formula; space group; method; result
Fr2MgS2; Ibam; HSE06; cell volume V (20 atoms) 705.7 Å³
AuSn4P2; C2/m; PBEsol; cell volume V (14 atoms) 338.7 Å³
Li8Te3O; Pm-3m; MACE-MPA-0 (machine-learned potential); "cell volume V 228.9 Å³; number of atoms in the cell 12"
L10 CuNi; -; PBE; "cell volume V 22.72 Å³; number of formula units Z 1"